PBEsol+SOC run on Co2Si [Fm-3m] finished: magnetic moment = 0.45 μB/formula unit
DFT (PBEsol) run on MnInO3 [R3m] (remark: not the ground state) finished: net magnetic moment = 3.71 μB/formula unit
DFT (PBEsol) run on Pr5GeSi2 [I4/mcm] (remark: 4f moments left out) finished: magnetic moment = 0.00 μB/formula unit
WC run on LaMn2Co3 [P6/mmm] (remark: another spin order may be lower) finished: magnetic moment per formula unit = 6.62 μB
r²SCAN+rVV10 run on Bi4Te5S [Cm] finished: total magnetic moment per formula unit = 0.00 μB
r²SCAN+U+rVV10 run on Cs2TlCuBr5 [Cmc2_1] finished: magnetic moment per formula unit = 0.00 μB
r²SCAN+rVV10 run on Cu2HgBeO5 [C2/m] finished: magnetic moment per formula unit = 0.00 μB
DFT (r2SCAN) run on TbZr2Ru3 [P4/mmm] (remark: 4f moments left out) finished: total spin moment = 0.00 μB/formula unit
DFT (r2SCAN) run on RhV2Se4 [C2/m] finished: magnetic moment per formula unit = 0.00 μB
BEEF-vdW run on VMn2Al5 [I4/mmm] finished: total magnetic moment = 4.11 μB per formula unit
PBEsol+SOC run on TbB12 [Fm-3m] (remark: other calculations of this phase find no net moment) finished: magnetic moment = 5.64 μB/formula unit
DFT (r2SCAN) run on NaGa4Al7O16 [P6_3/mmc] finished: net moment = 0.00 μB/formula unit
r²SCAN+rVV10 run on Bi5Fe3O12 [P1] finished: total magnetic moment = 0.00 μB/formula unit
r²SCAN+U run on GaCr(BO3)2 [R-3] finished: net moment = 3.0 μB/formula unit
r²SCAN+D4 run on Sb4TeSe2 [R3m] finished: net magnetic moment = 0.00 μB/formula unit
DFT (PBE) run on TlCu2O4 [I4_1/a] finished: magnetic moment = 0.00 μB/formula unit
B3LYP run on EuZn2P2 [P-3m1] finished: total magnetic moment = 7.0 μB/formula unit
DFT (LDA) run on Co2Cu [I4/mcm] (remark: another spin order may be lower) finished: total spin moment = 3.30 μB/formula unit
DFT (LDA) run on VNb2Pt [P4_2/mmc] finished: magnetic moment per formula unit = 0.00 μB
r²SCAN+rVV10 run on InGaAs2 [I-42d] finished: total spin moment per formula unit = 0.00 μB
DFT (r2SCAN) run on NaLiSiO3 [Cc] finished: magnetic moment = 0.00 μB per formula unit
DFT (PBE) run on ScCo3P2 [P6/mmm] finished: net moment = 0.16 μB/formula unit
DFT (r2SCAN) run on Rb7Th2Se9 [P2/m] finished: magnetic moment per formula unit = 0.00 μB
DFT (PBE) run on TlCaI3 [R3c] finished: total spin moment per formula unit = 0.00 μB